formula  symmetry  system  functional  remark  result
Ni3CoLa4Ca2  Cm, monoclinic  +1% biaxial strain parallel to (001)  PBEsol  -  lowest zone-center optical phonon frequency (negative if imaginary) 52.75 cm⁻¹
Y8NiTe4Se3  R-3m  -  r2SCAN+rVV10  -  Y 4d orbital occupancy per atom 2.2; centroid of the occupied Y 4d PDOS (EF = 0) -2.96 eV; Ni 3d orbital occupancy per atom 8.8; centroid of the occupied Ni 3d PDOS (EF = 0) -2.18 eV; Te 5s orbital occupancy per atom 1.6; centroid of the occupied Te 5s PDOS (EF = 0) -12.45 eV
CuYBaSe3  P21/m, monoclinic  -  r2SCAN with spin–orbit coupling  -  r2SCAN band gap with spin-orbit coupling 0.85 eV
CuAsO4  C2/m, monoclinic  chlorine incorporated on the oxygen sublattice, Wyckoff position 4i (0.15, 0, 0.59)  HSE06  further charges may be stable  (1+/0) level relative to the valence band maximum 1.02 eV; donor ionization energy (1+/0) 1.13 eV
AlZn2Ba  R-3m, rhombohedral  (11-20) facet, film thickness 8.8 Å  SevenNet-l3i5 (machine-learned potential)  -  specific surface energy 0.51 J/m^2
Sr2CoO4  I4/mmm  -  r2SCAN+U  -  K0 119 GPa
Mn2AgRbBr8  P-3, trigonal  -  r2SCAN+U+rVV10  -  main component Vzz of the EFG tensor at Rb 0.05 ×10²¹ V/m²; EFG asymmetry parameter η at the Rb site 0.00; size of the Rb NMR quadrupolar coupling CQ 0.176 MHz; Rb NQR frequency ν_NQR (highest line) 0.088 MHz; main component Vzz of the EFG tensor at Ag -0.99 ×10²¹ V/m²; EFG asymmetry parameter η at the Ag site 0.00
SnHgAg2Te2S2  C2, monoclinic  nitrogen incorporated on the sulfur sublattice  r2SCAN+rVV10 with HSE06 band edges  -  number of unpaired electrons in the 0 charge state 1; number of unpaired electrons in the -1 charge state 0.00
MoGaScO6  P42nm, tetragonal  -  r2SCAN  -  maximum longitudinal piezoelectric modulus e 1.43 C/m2; effective d33 along the optimum direction 7.3 pC/N; max. shear d coefficient 16.8 pC/N; magnitude of the piezoelectric charge constant under hydrostatic pressure 4.3 pC/N; maximum longitudinal piezoelectric voltage coefficient g33* 19.2 mV m/N; max. thickness-mode k² 1.9 %
BaSrScSbO6  R3  on the lattice of BaSrScBiO6  GW (G₀W₀@r2SCAN)  -  theoretical minimum direct band gap 5.501 eV
C11H8Fe2O7Te2  P-1  -  r2SCAN+rVV10  -  E above hull 333 meV atom⁻¹; E_coh 4.99 eV/atom; calculated density 2.71 g/cm³; formation enthalpy with spin-orbit coupling -0.382 eV/atom
FeSbO4  Cmmm, orthorhombic  -  r2SCAN+U and HSE06  -  maximum polar LO phonon wavenumber 794 cm⁻¹
Gd6Co2Ga  Immm  -  r2SCAN  -  average Bader volume of Gd 24.1 Å³; average Bader volume of Co 24.3 Å³; average Bader volume of Ga 35.6 Å³
RbCuVCl6  C2  -  r2SCAN+U+rVV10  -  main component Vzz of the EFG tensor at Rb -3.37 ×10²¹ V/m²; EFG asymmetry parameter η at the Rb site 0.12; size of the Rb NMR quadrupolar coupling CQ 10.9 MHz; Rb NQR frequency ν_NQR (highest line) 5.46 MHz; main component Vzz of the EFG tensor at Cu -14.4 ×10²¹ V/m²; EFG asymmetry parameter η at the Cu site 0.01
ZnSc6P2  P-62m, hexagonal  -  r2SCAN  -  plasma frequency 1.98 eV; root-mean-square Fermi velocity 2.56 ×10⁵ m/s; ρλ 34.5 ×10⁻¹⁶ Ω m²; ωp,min 1.64 eV; plasma frequency along the direction where it is highest 2.54 eV; product of resistivity and electron mean free path along the most favourable axis 21.6 ×10⁻¹⁶ Ω m²
RuZr3  P4/mmm, tetragonal  -  r2SCAN  -  Zr 4d contribution to N(EF) in states per eV per Zr atom 0.83; Ru 4d contribution to N(EF) in states per eV per Ru atom 0.43